At the r²SCAN level, WCrMo (No. 115) shows a cell volume of 178.0 Å³ and a number of formula units Z of 4. At the r²SCAN level, AlGa3O6 (No. 2) shows a cell volume of 204.0 Å³, a number of formula units Z of 2 and a volume per atom of 10.20 Å³. According to r2SCAN+U, Cu4VO4 (P-1) has a cell volume (Z = 1) of 97.65 Å³. At the PET-MAD-S 1.6 (machine-learned potential) level, Al2Ga2PbBaSe8 (No. 89) shows a cell volume (Z = 1) of 391.6 Å³.